DFT results

Calculations on Ti_Sn in SnBe2SiAs4 (space group I-4) with r2SCAN, against HSE06's band edges yield a defect's acceptor level, above the valence-band top of 0.91 eV and a defect's deepest level, from the nearer band edge of 0.40 eV.
With r2SCAN+rVV10, against HSE06's band edges, we obtain for Fe_Al in AlInCu2Te4 (space group I-4) a defect's acceptor level, above the valence-band top of 0.67 eV and a defect's deepest level, from the nearer band edge of 0.67 eV.
With r2SCAN, against HSE06's band edges, we obtain for Ga_Si in keatite (SiO2) (space group P4_32_12) a defect's acceptor level, above the valence-band top of 2.70 eV and a defect's deepest level, from the nearer band edge of 2.70 eV.
With r2SCAN, against HSE06's band edges, we obtain for Li on Mg's site in Mg4Nb2O9 (space group P-3c1) a defect's acceptor level, above the valence-band top of 1.31 eV and a defect's deepest level, from the nearer band edge of 1.31 eV.